r2SCAN+rVV10 run on NpBrCl2 in Cc, no. 9 finished: site moments (Np) = 3.68 μB
r2SCAN+rVV10 run on LaMgSb2 in P4/nmm, no. 129 finished: site moments (La) = 0.10 μB
r²SCAN run on ScMnCu4Ga2 in P4/mmm, no. 123 finished: site moments (Mn) = 3.84 μB
r²SCAN run on Co2Ni6Ir in C2/m, no. 12 finished: site moments (Co) = 2.02 μB, site moments (Ir) = 0.83 μB
r²SCAN run on Sc5CrRu6 in Immm, no. 71 finished: site moments (Cr) = 2.18 μB
r2SCAN+U run on CsAg2CeBr6 in R3, no. 146 finished: site moments (Ce) = 1.01 μB
r²SCAN run on Ba4YMg5 in P4/mmm, no. 123 finished: site moments (Y) = 0.09 μB
r2SCAN+U run on Ni2FePaO6 in R3, no. 146 finished: site moments (Fe) = 3.99 μB, site moments (Pa) = 0.06 μB
r²SCAN run on Fr2AmF6 in P-3m1, no. 164 finished: site moments (Am) = 4.49 μB
r²SCAN run on ordered Hf0.5Ti0.5Mn in P4/mmm, no. 123 finished: site moments (Hf) = -0.50 μB, site moments (Ti) = -1.10 μB, site moments (Mn) = 3.11 μB
r2SCAN+U run on RbIn2MoF8 in C2/m, no. 12 finished: site moments (Mo) = 1.73 μB
r2SCAN+rVV10 run on BaCuVTe3 in Cmcm, no. 63 finished: site moments (Cu) = -0.07 μB, site moments (V) = 2.26 μB